Calculated properties

When Mn$_{2}$FePb (P4/mmm) is calculated with PBEsol+SOC (remark: another spin order may be lower), the total magnetic moment per formula unit is 8.00 μB. When UCo$_{5}$ (R-3m) is calculated with r²SCAN, the net magnetisation is 4.91 μB per formula unit. When Ti$_{3}$SnO (Cmcm) is calculated with LDA, the magnetic moment per formula unit is 0.00 μB. We ran r²SCAN+rVV10 on MnPtAgGe (F-43m) (remark: another spin order may be lower) and found that its magnetic moment per formula unit is 4.34 μB. When Ti$_{6}$InGe (Amm2) is calculated with r²SCAN, the magnetic moment per formula unit is 0.00 μB. When MnRu$_{5}$Al$_{4}$ (P4/mmm) is calculated with LDA (remark: other calculations of this phase find no net moment), the total magnetic moment per formula unit is 2.15 μ_B. We ran r²SCAN on CaCoF$_{5}$ (C2/m) and found that its total magnetic moment per formula unit is 0.00 μB. When Mg4GeSi (P4/mmm) is calculated with r²SCAN, the net magnetisation is 0.00 μB per formula unit. When TiVZn$_{4}$ (F-43m) is calculated with r²SCAN, the total magnetic moment is 2.72 μB per formula unit. When Ba15SrTe8O40 (P1) is calculated with r²SCANh, the magnetic moment is 0.00 μB per formula unit. When Ti$_{3}$NbO$_{8}$ (P2/m) is calculated with r²SCAN (remark: the magnetic order is undecided), the magnetic moment is 0.51 μB/formula unit. When CsBiO3 (P63/mmc) is calculated with r²SCAN, the magnetic moment is 0.00 μB per formula unit. When Y2CrTeO8 (Cmmm, orthorhombic) is calculated with GGA-PBEsol (remark: another spin order may be lower), the total spin moment is 2.00 μB per formula unit. When Cu$_{3}$VO$_{4}$ (Pmn2$_{1}$) is calculated with HSE06, the magnetic moment per formula unit is 0.00 μB. When LiAg2US4 (P2/m) is calculated with r²SCAN, the total magnetic moment is 0.00 μB per formula unit. When C$_{5}$H$_{18}$N$_{2}$O$_{21}$Se$_{6}$V$_{3}$ (P1) is calculated with r²SCAN+U+rVV10, the net magnetic moment is 3.00 μB/formula unit.